Calculations on Y2ZnSb in No. 38 with r2SCAN+rVV10 yield a DOS(EF) of 0.62 per eV per atom. With r²SCAN, we obtain for La3Mg4Rh4 in No. 71 a DOS(EF) of 0.42 per eV per atom. With r²SCAN, we obtain for Sc6PdAu5 in No. 65 a DOS(EF) of 0.59 per eV per atom. With r²SCAN, we obtain for WFe2P12 in Pbcn a DOS(EF) of 0.039 per eV per atom. Calculations on TaNb4Si3 in I4/mcm with r²SCAN yield a DOS(EF) of 0.43 per eV per atom. Calculations on La4Co3O10 in No. 42 with r2SCAN+U yield a DOS(EF) of 0.060 per eV per atom. With r²SCAN, we obtain for Sc3MgPd12 in No. 123 a DOS(EF) of 0.71 per eV per atom. With r²SCAN, we obtain for Ba4Au3S in No. 6 a DOS(EF) of 0.35 per eV per atom. With r²SCAN, we obtain for Co3GaAl2 in No. 123 a DOS(EF) of 0.20 per eV per atom. With r²SCAN, we obtain for SrCaZn2 in No. 123 a DOS(EF) of 0.60 per eV per atom. Calculations on Sc5Au2Ga2 in No. 64 with r²SCAN yield a DOS(EF) of 0.59 per eV per atom. With r²SCAN, we obtain for PrCoGe3 in No. 107 a DOS(EF) of 0.34 per eV per atom. With r²SCAN, we obtain for Ca3Y3ScS8 in No. 166 a DOS(EF) of 0.26 per eV per atom. With r²SCAN, we obtain for MoCo2Pt in No. 119 a DOS(EF) of 0.52 per eV per atom. With r2SCAN+rVV10, we obtain for Tl3MnSn2Te6 in C2/m a DOS(EF) of 0.51 per eV per atom. Calculations on BaPt2Cd4 in No. 136 with r²SCAN yield a DOS(EF) of 0.33 per eV per atom.